DFT results

Crystal & Space group & Functional & Result \\
\hline
trigonal InAgAu2Ni & #156 & PBEsol & volume of the conventional unit cell 89.37 Å³; number of atoms in the cell 5; volume per atom 17.87 Å³ \\
Cu2ZnI6 & P2 & r2SCAN+rVV10 & volume of the conventional unit cell (Z = 1) 355.1 Å³ \\
NTe2O7 & Pnma & r2SCAN+rVV10 & volume of the conventional unit cell 576.4 Å³; number of atoms in the cell 40 \\
half-Heusler CoZrSb & - & r2SCAN & volume of the conventional unit cell 223.2 Å³; number of atoms in the cell 12; volume per atom 18.60 Å³ \\
rhombohedral Tm3DyO6 & #146 & r2SCAN & volume of the conventional unit cell (hexagonal axes, Z = 3) 416.1 Å³; volume per atom 13.87 Å³ \\
monoclinic Mo9S26 & #8 & r2SCAN+rVV10 & volume of the conventional unit cell 1627 Å³; number of atoms in the cell 70; volume per atom 23.24 Å³ \\
SrAlSnH & P3m1 & HSE06 & volume of the conventional unit cell 89.44 Å³; number of formula units Z 1; volume per atom 22.36 Å³ \\
trigonal Fe4Ni11S16 & #156 & r2SCAN & volume of the conventional unit cell (31 atoms) 454.8 Å³ \\
tetragonal CaBa2TeO6 & #87 & PET-MAD-S 1.6 (machine-learned potential) & volume of the conventional unit cell (20 atoms) 297.4 Å³ \\
monoclinic Mn2NbO7P & #8 & r2SCAN+U & volume of the conventional unit cell (22 atoms) 281.8 Å³; volume per atom 12.81 Å³ \\
monoclinic AuAsSe & #11 & PBEsol & volume of the conventional unit cell 119.9 Å³; number of formula units Z 2 \\
NaCl-type SnSe & - & PBEsol & volume of the conventional unit cell (8 atoms) 210.9 Å³ \\
LuAuO2 & P63/mmc & r2SCAN & volume of the conventional unit cell (Z = 2) 125.0 Å³ \\
tetragonal PbSnPd5 & #123 & r2SCAN & volume of the conventional unit cell 125.5 Å³; number of formula units Z 1 \\
PbSi2Ge3 & C222 & PBE & volume of the conventional unit cell 602.8 Å³; number of atoms in the cell 24; volume per atom 25.12 Å³ \\
Ba2PtIn3 & Cm & r2SCAN & volume of the conventional unit cell (Z = 2) 368.3 Å³ \\
tetragonal ZrY2O2 & #139 & HSE06 & volume of the conventional unit cell 221.9 Å³; number of atoms in the cell 10 \\
CsVAs2Te7 & C2 & PBE & volume of the conventional unit cell 943.5 Å³; number of formula units Z 2 \\
orthorhombic Mo2W2TiHf & #44 & LDA & volume of the conventional unit cell 202.5 Å³; number of formula units Z 2 \\
Zr2Ti2Pd3PtSi4 & Fmm2 & r2SCAN+D3(BJ) & volume of the conventional unit cell 839.3 Å³; number of formula units Z 4 \\
beta-HgS & #216 & PBEsol+D3 & volume of the conventional unit cell (Z = 4) 191.9 Å³; volume per atom 23.98 Å³ \\
orthorhombic NbBiO3 & #51 & r2SCAN+rVV10 & volume of the conventional unit cell (Z = 2) 165.1 Å³; volume per atom 16.51 Å³ \\
tetragonal IrTl2Br5 & #123 & LDA & volume of the conventional unit cell (8 atoms) 237.1 Å³ \\
Ga6PAs5 & C2 & HSE06 & volume of the conventional unit cell (24 atoms) 539.7 Å³; volume per atom 22.49 Å³ \\